r2SCAN+rVV10 run on CsSiCl3 (Pm-3m) finished: calculated band gap = 0.00 eV
DFT (PBEsol) run on cubic AlP finished: calculated band gap = 1.45 eV; vs expt.: band gap 2.4 eV (300 K)
HSE06@PBE run on ordered Mg0.5Zn0.5Te (P3m1, trigonal) finished: calculated band gap = 2.14 eV
DD-r2SCANH run on VO2F (Cc, monoclinic) finished: calculated band gap = 3.58 eV
DFT (r2SCAN) run on TlGaSnSe4 (P2, monoclinic) finished: calculated band gap = 1.04 eV; vs expt.: TlGaSnSe4 (monoclinic): band gap 1.95 eV
hybrid DFT (HSE06) run on RbAuTe (Pmma, orthorhombic) finished: calculated band gap = 1.60 eV
r2SCANh run on HoCuSnCl6 (R3) (remark: 4f levels left out) finished: calculated band gap = 3.59 eV
PBE0@PBE run on WMoSe4, sheet finished: calculated band gap = 2.77 eV